Calculated properties

1. BaFeAgP in P4/nmm: r²SCAN energy above the hull (EAH) 103 meV per atom, cohesive energy per atom 3.80 eV per atom, DOS(E<sub>F</sub>) 0.36 per eV per atom, unrenormalized Sommerfeld coefficient γ<sub>0</sub> 3.36 mJ/(mol K²), density 6.09 g/cm³
2. orthorhombic Nb<sub>2</sub>VSn in Ama2, #40: r²SCAN energy above the hull (EAH) 33 meV per atom, cohesive energy per atom 5.37 eV per atom, DOS(E<sub>F</sub>) 0.93 per eV per atom, unrenormalized Sommerfeld coefficient γ<sub>0</sub> 8.80 mJ/(mol K²), density 8.31 g/cm³, ΔE<sub>f</sub> with SOC -0.167 eV per atom
3. tetragonal NpCr<sub>2</sub>Si<sub>2</sub>C in P4/mmm, #123: r²SCAN energy above the hull (EAH) 0.0 meV per atom, cohesive energy per atom 5.11 eV per atom, DOS(E<sub>F</sub>) 0.35 per eV per atom, unrenormalized Sommerfeld coefficient γ<sub>0</sub> 4.98 mJ/(mol K²), density 8.03 g/cm³, ΔE<sub>f</sub> with SOC -0.382 eV per atom
4. tetragonal MgAu<sub>6</sub>Ge in I4/mmm, #139: r²SCAN energy above the hull (EAH) 92 meV per atom, cohesive energy per atom 3.38 eV per atom, DOS(E<sub>F</sub>) 0.31 per eV per atom, unrenormalized Sommerfeld coefficient γ<sub>0</sub> 5.84 mJ/(mol K²), density 14.9 g/cm³, ΔE<sub>f</sub> with SOC -0.116 eV per atom